Calculated properties

We ran DFT-r2SCAN on CaTa2Ir2 in I4/mmm and found that its cell volume per atom is 20.6 Å3/atom.